Calculated properties

| formula | symmetry | case | functional | remark | result |
|---|---|---|---|---|---|
| NiBr2 | R-3m, no. 166 | - | r2SCAN+U+rVV10 | - | magnitude of e²qQ/h at the Br site 38.5 MHz; highest Br NQR frequency 19.3 MHz |
| rocksalt MgSe | Fm-3m, no. 225 | Fe atom occupying a Mg lattice site (Fe_Mg), in the growth limit that most favours this defect | r2SCAN with HSE06 band edges | - | formation energy for EF in the middle of the band gap 0.60 eV |
| BiI3 | P-31m | electrons | HSE06+SOC | - | thermoelectric power (TEP) at 300 K with doping of 1e+18 per cubic centimetre -362 μV/K; thermoelectric power (TEP) at 300 K with doping of 1e+19 per cubic centimetre -178 μV/K; thermoelectric power (TEP) at 300 K with doping of 1e+20 per cubic centimetre -57 μV/K; thermoelectric power (TEP) at 300 K with doping of 1e+21 per cubic centimetre -29 μV/K |
| CaPdRuGe2 | I-4m2, no. 119 | - | r2SCAN | - | N(E) within ~0.4 eV of EF 0.377 states/eV per atom |
| ordered Hg0.25Cd0.75Te | I-42m, no. 121 | (1 1 0) facet | r2SCAN+rVV10 | - | surface formation energy 0.34 J m-2 |
| Rb2CaPu3O12 | C2, no. 5 | - | r2SCAN | - | Pu–O nearest-neighbor distance 1.83 Å; Ca–O nearest-neighbor distance 2.30 Å; Rb–O nearest-neighbor distance 3.06 Å |
| Rb3NpO4 | P2/c, no. 13 | - | r2SCAN+U | - | net spin moment 0.25 μB per atom |
| amorphous Sb25Ge23Te42Se10 | - | - | r2SCAN+rVV10 | a learned potential made the glass | mass density 5.626 g/cm3; E 24.6 GPa; mean coordination number ⟨r⟩ 2.84; bond length averaged over all bonds 2.777 Å; formation energy 0.00322 eV/atom |